Simulation summary

GeSi2N4 (Pm); MACE-MPA-0 (machine-learned potential); unit cell volume: 157.3 Å³; number of atoms in the cell: 14
Co<sub>2</sub>Zn<sub>2</sub>Ge (P-3m1, #164); optPBE-vdW; volume of the unit cell (5 atoms): 69.72 Å³
Zn<sub>2</sub>SnO<sub>4</sub> (I-42m, #121); PBEsol; cell volume V: 199.0 Å³; number of atoms in the cell: 14
CsRbAg<sub>2</sub>SSe (Amm2, #38); PBEsol; unit-cell volume: 430.4 Å³; number of formula units Z: 2